A randomly mixed alloy of La$_{3}$Ir$_{0.5}$Nb$_{0.5}$O$_{7}$ in Cmcm, orthorhombic was studied in hybrid DFT (HSE06), where its calculated energy gap equals 1.6 eV.
Within DFT (r2SCAN), tetragonal GdAcV$_{2}$O$_{8}$ in I$\bar{4}$m2, tetragonal is found to have a calculated energy gap of 3.3 eV.
Within SCAN, orthorhombic CoTeI in Pmmn, orthorhombic (+2.4% uniaxial strain along [100], other dimensions held) is found to have a calculated energy gap of 0.0 eV.
Within rev-vdW-DF2, monoclinic Ge$_{3}$As$_{2}$Sb in C2/m, monoclinic (-1.5% biaxial strain in the (001) plane) is found to have a calculated energy gap of 0.0 eV.
Within HSE12s, monoclinic MnNi$_{2}$ in P2$_{1}$/m, monoclinic (-1.5% uniaxial strain along [100]) is found to have a calculated energy gap of 0.0 eV.
A (100)-oriented slab of Fe$_{2}$Pt$_{2}$Ni$_{5}$ (about 12 Å thick (on the ordered crystal's own axes), with Mn for the outermost Ni) was studied in HISS, where its calculated energy gap equals 0.0 eV.
Within DFT (r2SCAN), orthorhombic VCr$_{5}$ in Cmmm, orthorhombic is found to have a calculated energy gap of 0.0 eV.
orthorhombic YMnInS$_{3}$ in Cmcm, orthorhombic was studied in hybrid DFT (HSE06), where its calculated energy gap equals 2.4 eV.
Within hybrid DFT (HSE06), a (110) slab of tetragonal CoPt$_{5}$Cu$_{4}$ in P4/mmm, tetragonal (7.7 Å film) is found to have a calculated energy gap of 0.0 eV.
Within optB88-vdW, hexagonal HfTe$_{2}$ in P6$_{3}$mc, hexagonal is found to have a calculated energy gap of 0.0 eV.
Within r2SCAN+rVV10, monoclinic PbOsBr$_{6}$ in C2/c, monoclinic is found to have a calculated energy gap of 0.5 eV.
Within hybrid DFT (HSE06), orthorhombic LiUSn$_{2}$S$_{5}$ in Cmc2$_{1}$, orthorhombic is found to have a calculated energy gap of 0.8 eV.